Computed values

- Ni4GeB (space group P21/m), (100) surface, no spin: DFT (r2SCAN) work function 4.66 eV
- SrCaSi (1 1 0) (space group F4̄3m, cubic), d_slab = 7.8 Å: DFT-PBEsol (remark: doubtful) work function 3.14 eV
- Mo6Ni7 (space group R-3m), (10-11) surface, 8.0 Å film: hybrid DFT (HSE06) work function 4.40 eV
- Mn₃B (0 1 0) (space group Cmcm, orthorhombic), terminated by Mn over 2 Mn: DFT (r2SCAN) work function 4.53 eV